Simulation summary

r²SCAN predicts that SrMgAg2AlIn (space group C2/m) has a density ρ of 5.489 g cm⁻³, an average nearest-neighbour interatomic distance of 2.837 Å, a length of lattice vector a of 17.20 Å, a b-axis lattice constant of 4.637 Å, a c-axis length of 8.043 Å and a conventional unit-cell parameter β of 117.7 degrees.
r2SCAN+U predicts that vanadium molybdenum fluoride (V2MoF8) (space group C2/m) (300 K) has a lattice contribution to the thermal conductivity along a within one grain of size 100 nm of 3.7 W/mK, a lattice thermal conductivity along the b axis within a single 100 nm grain of 5.2 W/mK and a phonon thermal conductivity in the c direction inside one 100 nm grain of 3.7 W/mK.
HSE06 gives ordered PrOI0.5Br0.5 (space group P4mm) (remark: 4f levels left out) a calculated energy gap of 4.89 eV.
r2SCAN with HSE06 band edges predicts that a zinc interstitial in zinc-blende Ge0.5Si0.5 (growth conditions most conducive to defect formation) (remark: further charges may be stable) has a formation energy (E_F = E_g/2) of 2.54 eV.
r2SCAN with HSE06 band edges predicts that Mo5Si3 on top of AlAs (110) (remark: this method failed its lab check) has a Schottky barrier height for electrons of 0.79 eV and a Schottky barrier height for holes of 1.20 eV.
r2SCAN+rVV10 predicts that magnesium tin antimonide (MgSnSb) (space group P2_1/m) has a volume-specific absorption cross-section σ_abs/V of a small sphere in H₂O (400–700 nm) of 11 μm²/μm³ and a volume-specific absorption cross-section σ_abs/V of a small sphere in H₂O (700–1350 nm) of 6.0 μm²/μm³.
r2SCAN+rVV10 predicts that rubidium nickel telluride (Rb2Ni3Te4) (space group Fmmm) has an energy above the ground-state hull of 33 meV atom⁻¹, a cohesive energy of the solid of 3.45 eV per atom, a density ρ of 5.56 g cm⁻³ and a heat of formation with spin-orbit effects included of -0.512 eV per atom.
r²SCAN gives magnesium vanadium oxide (Mg3VO4) (space group Pm-3m) a highest spin magnetic moment among all atomic sites of 2.557 μB.
LDA predicts that HRhS2 (space group Pmn21) (+1.6% biaxial strain in the (010) plane) has a mean atomic volume of 15.0 Å3/atom.
r²SCAN predicts that BiCmO3 (space group C2/m) has a zz component of the Bi electric-field-gradient tensor in its principal axis system of -41.5 ×10²¹ V/m², a quadrupole asymmetry parameter for bismuth of 0.11, a Bi NQCC (absolute value) of 424 MHz and a highest-frequency Bi NQR line of 70.5 MHz.
r2SCAN+rVV10 predicts that C18H15AlCl3P (space group P-1) has a n(Al 3p) per atom summed over filled states of 1.5, a n(C 2p) per atom summed over filled states of 3.1, a n(P 3p) per atom summed over filled states of 3.0, a n(H 1s) per atom summed over filled states of 0.7, a mean energy of the filled hydrogen 1s states measured from the valence band edge of -5.06 eV and a n(Cl 3p) per atom summed over filled states of 5.5.
r2SCAN+U gives manganese chromium titanium oxide (MnCr2TiO6) (space group R3) a net spin moment of 0.10 μB per atom.